Computed values

Task: estimate the G0W0@r2SCAN, before the exciton result for AlSbO3 (R3m, #160).
Answer: computed fundamental gap from G0W0 without electron–hole interaction 4.88 eV